* CoMnGaCrN4 (space group Pmn2_1): r2SCAN formation energy -0.5 eV per atom
* Ca5MnS6 (space group C2/m): r2SCAN formation energy -2.2 eV per atom
* CsErZnTe3 (space group Cmcm): AM05 formation energy -1.1 eV per atom
* Ta3Ru2Pt (space group Cmmm): r2SCAN formation energy -0.4 eV per atom
* Pb2SSe (space group P3m1): PBEsol formation energy -0.4 eV per atom
* MoAsO4 (space group Pna21): r2SCAN+U formation energy -1.7 eV per atom
* AgPt2O6 (space group P4_2/mnm): r2SCAN formation energy -0.3 eV per atom
* SrIrO4 (space group C2/c): MACE-MPA-0 (machine-learned potential) formation energy -1.6 eV per atom
* Rb4H2ClF (space group P2/m): r2SCAN+rVV10 formation energy -1.4 eV per atom
* Mg3Ag12Ga (space group P4/mmm): r2SCAN formation energy -0.1 eV per atom
* Zr2CuP2 (space group P6_3/mmc): HSE06 formation energy -1.2 eV per atom
* SrCuPF (space group P4/nmm): r2SCAN formation energy -2.0 eV per atom